DFT results

When AgCu (space group Pm-3m, no. 221) (on the lattice of PdCu) is calculated with AM05+SOC, the density of electronic states g(E) within roughly 0.2 eV on either side of the Fermi level is 0.274 states/eV per atom and the mean magnitude of the group velocity on the Fermi surface is 12.76 10⁵ m/s.
We ran AM05 on Cu2AgSn2 (space group P-3m1) (remark: doubtful) and found that its density of electronic states g(E) within roughly 0.2 eV on either side of the Fermi level is 0.380 states/eV per atom.
When InMnVBr6 (space group P312) is calculated with HISS, the density of electronic states g(E) within roughly 0.2 eV on either side of the Fermi level is 0.020 states/eV per atom, the spin polarization near EF is -46.54 % and the maximum local spin moment is 4.670 μ_B.
We ran vdW-DF-C09 on a (110) film of MnFeAl2 (about 8 Å thick) and found that its density of electronic states g(E) within roughly 0.2 eV on either side of the Fermi level is 0.704 states/eV per atom, its spin polarization near EF is -41.09 % and its maximum local spin moment is 2.885 μ_B.
When NiCu2In4 (space group R-3m, no. 166) (+3% biaxial strain in the (0001) plane) is calculated with DFT-HSE06, the density of electronic states g(E) within roughly 0.2 eV on either side of the Fermi level is 0.361 states/eV per atom and the average in-plane stress (σxx + σyy)/2 (tensile > 0) is 2.466 GPa.
When Ba2NiCuAs2 (space group P-6m2, no. 187) is calculated with DFT-HSE06, the density of electronic states g(E) within roughly 0.2 eV on either side of the Fermi level is 0.236 states/eV per atom.
When RuAl7 (space group P4/mmm, no. 123) is calculated with DFT-r2SCAN, the density of electronic states g(E) within roughly 0.2 eV on either side of the Fermi level is 0.380 states/eV per atom.
We ran DFT (LDA) on CsCl-type PdLi (space group Pm-3m) and found that its density of electronic states g(E) within roughly 0.2 eV on either side of the Fermi level is 0.351 states/eV per atom, its mean magnitude of the group velocity on the Fermi surface is 7.542 10⁵ m/s, its direction-averaged Drude plasma frequency is 7.401 eV and its orientation-averaged ρλ product is 8.397 10⁻¹⁶ Ω m².
When α-Fe (+3% biaxial strain in the (110) plane) is calculated with DFT-PBEsol, the density of electronic states g(E) within roughly 0.2 eV on either side of the Fermi level is 0.936 states/eV per atom, the mean magnitude of the group velocity on the Fermi surface is 4.037 10⁵ m/s, the spin polarization near EF is 42.58 %, the maximum local spin moment is 2.167 μ_B, the magnetocrystalline anisotropy K per atom (K > 0 for an easy axis) is -0.028 meV/atom and the magnetocrystalline anisotropy energy per unit volume (positive values favor an easy axis) is -0.398 MJ/m³. As measured, unstrained Fe (Im-3m) has an ordered moment of 2.18 μB (for Fe, spin moment, 3d plus 4s, neutron diffraction). As measured, unstrained Fe (bcc, Im-3m) has a magnetic anisotropy constant of 0.048 MJ/m³ (300 K).
When CaAu2GaGe (space group I4mm, no. 107) (on the lattice of CaRh2GaGe) is calculated with optB86b-vdW, the density of electronic states g(E) within roughly 0.2 eV on either side of the Fermi level is 0.407 states/eV per atom.
We ran DFT-PBEsol on Mg2Y (space group Fd-3m, no. 227) and found that its density of electronic states g(E) within roughly 0.2 eV on either side of the Fermi level is 1.191 states/eV per atom, its direction-averaged Drude plasma frequency is 3.556 eV and its orientation-averaged ρλ product is 13.46 10⁻¹⁶ Ω m².
We ran DFT-HSE06 on WPt2Al (space group P4/mmm, no. 123) and found that its density of electronic states g(E) within roughly 0.2 eV on either side of the Fermi level is 0.503 states/eV per atom and its mean magnitude of the group velocity on the Fermi surface is 5.825 10⁵ m/s.
We ran SCAN+rVV10 on LaAgCuAl3 (space group P-6m2, no. 187) and found that its density of electronic states g(E) within roughly 0.2 eV on either side of the Fermi level is 0.285 states/eV per atom.
When CaCu2Al (space group P63/mmc, no. 194) is calculated with DFT-PBEsol, the density of electronic states g(E) within roughly 0.2 eV on either side of the Fermi level is 0.444 states/eV per atom.
When VSiO2 (space group R-3m, no. 166) is calculated with DFT-r2SCAN, the density of electronic states g(E) within roughly 0.2 eV on either side of the Fermi level is 0.626 states/eV per atom and the mean magnitude of the group velocity on the Fermi surface is 3.733 10⁵ m/s.
When L12 Au3Cu (-1% biaxial strain in the (110) plane) is calculated with SCAN (remark: doubtful: the k-mesh, or the interpolation on it, may be too coarse), the density of electronic states g(E) within roughly 0.2 eV on either side of the Fermi level is 0.307 states/eV per atom and the mean magnitude of the group velocity on the Fermi surface is 8.581 10⁵ m/s.